- Sr5Co2N4 (P4/ncc): r2SCAN shear modulus 28 GPa, elastic modulus (E) 73 GPa
- Co₂As (dicobalt arsenide) (Amm2): r2SCAN shear modulus 70.5 GPa, elastic modulus (E) 186 GPa, Poisson ratio 0.32, mass density 8.81 g/cm3, bulk modulus B 169 GPa, universal anisotropy factor AU 0.07 [lab value: Co2As (phase not stated): density = 8.28 g/cm³]
- TaNb₂Ga (Cmmm): r2SCAN shear modulus 59 GPa, elastic modulus (E) 159 GPa
- K₂CdCr₂O₈·2H₂O (P1̄): r2SCAN shear modulus 17.1 GPa, elastic modulus (E) 44.3 GPa, Poisson ratio 0.30, mass density 3.09 g/cm3, bulk modulus B 34.0 GPa, universal anisotropy factor AU 1.3
- RhTaO₄ (Cmmm): r2SCAN shear modulus 86 GPa, elastic modulus (E) 233 GPa
- KNaTe (Pnma): r²SCAN+rVV10 shear modulus 11.8 GPa, elastic modulus (E) 29.8 GPa, Poisson ratio 0.26, mass density 3.16 g/cm3, bulk modulus B 20.0 GPa, universal anisotropy factor AU 0.34
- TmPdZn (Pnma): r2SCAN shear modulus 27.3 GPa, elastic modulus (E) 75.3 GPa, Poisson ratio 0.38, mass density 10.1 g/cm3, bulk modulus B 104 GPa, universal anisotropy factor AU 3.6
- MgMn(BO₃)₂ (R3̄): r²SCAN+U shear modulus 102 GPa, elastic modulus (E) 253 GPa
- BaCaZnBi2 (Cmc21): r²SCAN+rVV10 shear modulus 23.2 GPa, elastic modulus (E) 57.6 GPa, Poisson ratio 0.24, mass density 6.71 g/cm3, bulk modulus B 36.0 GPa, universal anisotropy factor AU 0.65
- Ca₃La₂Mg₄ (P3̄m1): r2SCAN shear modulus 15.0 GPa, elastic modulus (E) 38.2 GPa, Poisson ratio 0.27, mass density 2.78 g/cm3, bulk modulus B 27.9 GPa, universal anisotropy factor AU 2.6
- BaLaAg₅Al₅ (Pmmm): r2SCAN shear modulus 43.0 GPa, elastic modulus (E) 109 GPa, Poisson ratio 0.27, mass density 6.32 g/cm3, bulk modulus B 78.6 GPa, universal anisotropy factor AU 0.08
- HfTiInAl (P4mm): r2SCAN shear modulus 63.4 GPa, elastic modulus (E) 160 GPa, Poisson ratio 0.26, mass density 8.15 g/cm3, bulk modulus B 109 GPa, universal anisotropy factor AU 0.39
- Tm3Ru2Ge3 (Cmcm): r2SCAN shear modulus 64.9 GPa, elastic modulus (E) 164 GPa, Poisson ratio 0.27, mass density 9.99 g/cm3, bulk modulus B 117 GPa, universal anisotropy factor AU 0.14
- HfTi₅N₅ (C2/m): r2SCAN shear modulus 142 GPa, elastic modulus (E) 358 GPa
- BiScSe₃ (Pnma): r2SCAN shear modulus 18 GPa, elastic modulus (E) 46 GPa
- MnPd₁₄Au (P4/mmm): r2SCAN shear modulus 54.4 GPa, elastic modulus (E) 148 GPa, Poisson ratio 0.36, mass density 12 g/cm3, bulk modulus B 177 GPa, universal anisotropy factor AU 1.2